DFT results

B1 barium selenide by MACE-MPA-0+D3(BJ) (machine-learned potential) → unit cell volume (Z = 4) 287.5 Å³